First-principles data

PbNiCr2O8 (space group P-3m1, no. 164) by r2SCAN+U => Js 0.14 T
Nb4VS8 (space group P63/mmc, no. 194) by r²SCAN => Js 0.091 T, spin polarisation P(EF) 11 %
UReC2 (space group Pnma) by r²SCAN => Js 0.27 T, spin polarisation P(EF) 70 %
CoSn3Te (space group P21, no. 4) by r2SCAN+rVV10 => Js 0.009 T, spin polarisation P(EF) 11 %
C36 TiCo2 by r²SCAN => Js 0.62 T, spin polarisation P(EF) -38 %
Hf4N3 (space group R3m) by r²SCAN => Js 0.086 T, spin polarisation P(EF) -69 %
K5PuO6 (space group C2/m, no. 12) by r²SCAN => Js 0.055 T
SrCa2Au (space group Pnma, no. 62) by r²SCAN => Js 0.028 T, spin polarisation P(EF) 18 %
Ba3Lu2OsO9 (space group P-3m1, no. 164) by r²SCAN => Js 0.10 T, spin polarisation P(EF) 100 %
MgCoFe4O8 (space group R3m, no. 160) by r2SCAN+U => Js 0.55 T
SrIrO3 (space group Cmcm, no. 63) by r²SCAN => Js 0.00 T, energy by which FM order is favored over the best competing order -7 meV per magnetic atom
Ti4Ta2In (space group C2/m, no. 12) by r²SCAN => Js 0.44 T, spin polarisation P(EF) -8 %